Computed values

crystal & space group & system & functional & remark & result \\
\hline
strontium copper oxide Sr4Cu2O7 & P2_1/c & O-site C, site 4e at 0.0 0.51 0.77 & HSE06 & further charges may be stable & transition level above valence band (+2/+1) 0.77 eV; transition level below conduction band (+2/+1) 1.40 eV \\
Cu2ZnSiSe4 & Pmn21 & - & r2SCAN & - & energy of formation -0.5 eV per atom \\
aluminum tin selenide AlSnSe & R-3m & - & r2SCAN+rVV10 & - & plasma frequency 2.00 eV; rms Fermi velocity 4.47 ×10⁵ m/s; resistivity times mean free path 62.9 ×10⁻¹⁶ Ω m²; lowest plasma frequency 0.83 eV; highest plasma frequency 2.38 eV; resistivity times mean free path along best axis 46.3 ×10⁻¹⁶ Ω m² \\
tantalum niobium sulfide TaNbS4 & C2/m & - & MS-PBEl & doubtful: it includes the strain energy of another functional's geometry & energy of mixing from TaS2 and NbS2 in the P63/mmc structure -2.914 meV/atom \\